Crystal  Symmetry  Case  Method  Result  lab value
Au2La2Sb  P4/mbm, #127  -  r²SCAN+rVV10  ΔE_hull 129 meV atom⁻¹; cohesion energy 4.77 eV atom⁻¹; total DOS at the Fermi energy 0.44 per eV per atom; bare linear specific-heat coefficient γ_b 5.20 mJ/(mol K²); ρ 9.97 g cm⁻³; E_form (SOC) -1.007 eV atom⁻¹  -
Zr4CuS8  F-43m, #216  -  r²SCAN  ΔE_hull 0.0 meV atom⁻¹; cohesion energy 5.53 eV atom⁻¹; total DOS at the Fermi energy 0.28 per eV per atom; bare linear specific-heat coefficient γ_b 8.6 mJ/(mol K²); ρ 4.02 g cm⁻³  -
VAlO3  P2_1/m, #11  -  r²SCAN+U  vibrational entropy S_vib at T = 50 K 1.5 J/(mol K); vibrational entropy S_vib at T = 100 K 9.5 J/(mol K); vibrational entropy S_vib at T = 200 K 36.5 J/(mol K); vibrational entropy S_vib at T = 298 K 65.5 J/(mol K); vibrational entropy S_vib at T = 600 K 135.5 J/(mol K); vibrational entropy S_vib at T = 1000 K 195.0 J/(mol K)  -
Pd5La  P6/mmm, #191  -  r²SCAN  ΔE_hull 0.0 meV atom⁻¹; cohesion energy 4.67 eV atom⁻¹; total DOS at the Fermi energy 0.99 per eV per atom; bare linear specific-heat coefficient γ_b 13.98 mJ/(mol K²); ρ 10.07 g cm⁻³  -
RhSrBaGe  R3m, #160  -  r²SCAN+rVV10  ΔE_hull 66 meV atom⁻¹; cohesion energy 4.06 eV atom⁻¹; total DOS at the Fermi energy 1.00 per eV per atom; bare linear specific-heat coefficient γ_b 9.44 mJ/(mol K²); ρ 4.81 g cm⁻³  -
ZnSrOTe  P6_3mc, #186  -  r²SCAN  isochoric heat capacity C_V at T = 50 K 33.6 J/(mol K); isochoric heat capacity C_V at T = 100 K 62.4 J/(mol K); isochoric heat capacity C_V at T = 200 K 84.0 J/(mol K); isochoric heat capacity C_V at T = 298 K 91.6 J/(mol K); isochoric heat capacity C_V at T = 600 K 97.6 J/(mol K); isochoric heat capacity C_V at T = 1000 K 98.8 J/(mol K)  -
CuPt6Fe  P4/mmm, #123  -  r²SCAN  ΔE_hull 0.0 meV atom⁻¹; cohesion energy 5.55 eV atom⁻¹; total DOS at the Fermi energy 0.82 per eV per atom; bare linear specific-heat coefficient γ_b 15.36 mJ/(mol K²); ρ 18.42 g cm⁻³; E_form (SOC) -0.208 eV atom⁻¹  -
Au4TiMg3  Pmmm, #47  -  r²SCAN  ΔE_hull 15 meV atom⁻¹; cohesion energy 3.50 eV atom⁻¹; total DOS at the Fermi energy 0.38 per eV per atom; bare linear specific-heat coefficient γ_b 7.28 mJ/(mol K²); ρ 10.86 g cm⁻³; E_form (SOC) -0.578 eV atom⁻¹  -
A15 Mo  -  -  r²SCAN  ΔE_hull 111 meV atom⁻¹; cohesion energy 5.52 eV atom⁻¹; total DOS at the Fermi energy 0.52 per eV per atom; bare linear specific-heat coefficient γ_b 1.21 mJ/(mol K²); ρ 10.03 g cm⁻³  Mo (Im-3m): cohesive energy = 658 kJ/mol (atomisation enthalpy); Mo (bcc, Im-3m): density = 10.2 g/cm³ (298 K); Mo (β): Sommerfeld coefficient = 1.83 mJ/(mol K²)
InGa7Sb8  F-43m  -  r²SCAN+rVV10  isochoric heat capacity C_V at T = 50 K 150 J/(mol K); isochoric heat capacity C_V at T = 100 K 277 J/(mol K); isochoric heat capacity C_V at T = 200 K 360 J/(mol K); isochoric heat capacity C_V at T = 298 K 381 J/(mol K); isochoric heat capacity C_V at T = 600 K 394 J/(mol K); isochoric heat capacity C_V at T = 1000 K 397 J/(mol K)  -
ZnMnN  Cm  -  r²SCAN  ΔE_hull 132 meV atom⁻¹; cohesion energy 3.42 eV atom⁻¹; total DOS at the Fermi energy 0.37 per eV per atom; bare linear specific-heat coefficient γ_b 2.64 mJ/(mol K²); ρ 6.29 g cm⁻³  -
Al4Ti5Y  P4/mmm, #123  -  PBEsol+DMFT  linear specific heat coefficient γ 31.13 mJ/(mol K²)  -
Bi2SnNi  P3m1, #156  -  PBEsol+DMFT  linear specific heat coefficient γ 6.492 mJ/(mol K²)  -
Zn3Rh4La2  Cmce, #64  -  r²SCAN  ΔE_hull 42 meV atom⁻¹; cohesion energy 4.42 eV atom⁻¹; total DOS at the Fermi energy 0.39 per eV per atom; bare linear specific-heat coefficient γ_b 8.28 mJ/(mol K²); ρ 9.13 g cm⁻³  -
Al5Ir4Fe  P4/mmm, #123  -  r²SCAN  ΔE_hull 21 meV atom⁻¹; cohesion energy 6.00 eV atom⁻¹; total DOS at the Fermi energy 0.15 per eV per atom; bare linear specific-heat coefficient γ_b 3.6 mJ/(mol K²); ρ 12.26 g cm⁻³; E_form (SOC) -0.865 eV atom⁻¹  -
Sn3AgPd12  P4/mmm, #123  -  r²SCAN  ΔE_hull 23 meV atom⁻¹; cohesion energy 4.23 eV atom⁻¹; total DOS at the Fermi energy 0.69 per eV per atom; bare linear specific-heat coefficient γ_b 26.1 mJ/(mol K²); ρ 11.37 g cm⁻³; E_form (SOC) -0.365 eV atom⁻¹  -
Pt2Ni5Co  I4/mmm, #139  -  r²SCAN  ΔE_hull 57 meV atom⁻¹; cohesion energy 4.96 eV atom⁻¹; total DOS at the Fermi energy 1.03 per eV per atom; bare linear specific-heat coefficient γ_b 19.52 mJ/(mol K²); ρ 12.92 g cm⁻³; E_form (SOC) -0.036 eV atom⁻¹  -
Ir3Fe  Imm2, #44  -  r²SCAN  ΔE_hull 1 meV atom⁻¹; cohesion energy 6.62 eV atom⁻¹; total DOS at the Fermi energy 0.64 per eV per atom; bare linear specific-heat coefficient γ_b 6.00 mJ/(mol K²); ρ 18.99 g cm⁻³; E_form (SOC) -0.113 eV atom⁻¹  Ir3Fe (chengdeite, Pm-3m): density = 19.3 g/cm³ (X-ray density)
Cr5Rh  Cmmm  -  r²SCAN  ΔE_hull 54 meV atom⁻¹; cohesion energy 3.81 eV atom⁻¹; total DOS at the Fermi energy 0.57 per eV per atom; bare linear specific-heat coefficient γ_b 8.04 mJ/(mol K²); ρ 7.51 g cm⁻³  -
HfRh5As  P4/mmm  -  r²SCAN  ΔE_hull 27 meV atom⁻¹; cohesion energy 5.85 eV atom⁻¹; total DOS at the Fermi energy 0.64 per eV per atom; bare linear specific-heat coefficient γ_b 10.57 mJ/(mol K²); ρ 11.96 g cm⁻³; E_form (SOC) -0.642 eV atom⁻¹  -
Ti3AlB4  P-6m2  -  r²SCAN+rVV10, harmonic  r2SCAN first phonon gap ω_top/ω_bottom (no gap = 1) 1.29; zero-point energy E_ZP from r2SCAN phonons 89.4 meV atom⁻¹; r2SCAN vibrational entropy at 298 K 102.4 J/(mol K)  -
NbW2CN2  Imm2, #44  -  PBEsol+DMFT  linear specific heat coefficient γ 4.416 mJ/(mol K²)  -
In2PtNiMg4  P-6m2, #187  -  r²SCAN  ΔE_hull 27 meV atom⁻¹; cohesion energy 3.13 eV atom⁻¹; total DOS at the Fermi energy 0.35 per eV per atom; bare linear specific-heat coefficient γ_b 6.64 mJ/(mol K²); ρ 6.33 g cm⁻³; E_form (SOC) -0.382 eV atom⁻¹  -
ZnBa2Se2F2  P-4m2, #115  -  r²SCAN  vibrational entropy S_vib at T = 50 K 32.2 J/(mol K); vibrational entropy S_vib at T = 100 K 95.2 J/(mol K); vibrational entropy S_vib at T = 200 K 192.5 J/(mol K); vibrational entropy S_vib at T = 298 K 256.9 J/(mol K); vibrational entropy S_vib at T = 600 K 375.9 J/(mol K); vibrational entropy S_vib at T = 1000 K 464.1 J/(mol K)  -
Ti8C  Fm-3m, #225  double counting: fixed, bands: r2scan, kelvin: 600  r²SCAN+DMFT at 600 K with a fixed double counting  relative DMFT spectral weight of the magnetic ions at the poorer gap edge (taken as 0 for no gap or a gap set by a wide band) 0.00 %; electronic heat capacity coefficient by DMFT 24.3 mJ/(mol K²)  -
Al3Ga2Ba2  C2/m, #12  -  r²SCAN  ΔE_hull 77 meV atom⁻¹; cohesion energy 3.28 eV atom⁻¹; total DOS at the Fermi energy 0.40 per eV per atom; bare linear specific-heat coefficient γ_b 6.58 mJ/(mol K²); ρ 4.20 g cm⁻³  -
Cu2CeSrSi2  P-3m1, #164  -  r²SCAN  ΔE_hull 0.0 meV atom⁻¹; cohesion energy 4.35 eV atom⁻¹; total DOS at the Fermi energy 0.12 per eV per atom; bare linear specific-heat coefficient γ_b 1.62 mJ/(mol K²); ρ 5.44 g cm⁻³  -
Hf2FeCu  Fm-3m  (110) surface, 6.7 Å film  PBEsol+DMFT  linear specific heat coefficient γ 8.424 mJ/(mol K²)  -
Pt3Pd4La2  Fmmm, #69  -  r²SCAN  ΔE_hull 29 meV atom⁻¹; cohesion energy 5.42 eV atom⁻¹; total DOS at the Fermi energy 0.43 per eV per atom; bare linear specific-heat coefficient γ_b 9.18 mJ/(mol K²); ρ 12.57 g cm⁻³; E_form (SOC) -0.814 eV atom⁻¹  -
Ga10NiSr3  Pmmm, #47  -  r²SCAN  ΔE_hull 34 meV atom⁻¹; cohesion energy 3.23 eV atom⁻¹; total DOS at the Fermi energy 0.39 per eV per atom; bare linear specific-heat coefficient γ_b 12.9 mJ/(mol K²); ρ 5.72 g cm⁻³  -
Bi2O2Te  I4/mmm  -  r²SCAN  isochoric heat capacity C_V at T = 50 K 51.0 J/(mol K); isochoric heat capacity C_V at T = 100 K 77.0 J/(mol K); isochoric heat capacity C_V at T = 200 K 104.0 J/(mol K); isochoric heat capacity C_V at T = 298 K 114.0 J/(mol K); isochoric heat capacity C_V at T = 600 K 122.0 J/(mol K); isochoric heat capacity C_V at T = 1000 K 123.5 J/(mol K)  -
PdNb5  Cmmm, #65  -  r²SCAN  ΔE_hull 35 meV atom⁻¹; cohesion energy 6.14 eV atom⁻¹; total DOS at the Fermi energy 0.79 per eV per atom; bare linear specific-heat coefficient γ_b 11.10 mJ/(mol K²); ρ 9.07 g cm⁻³  -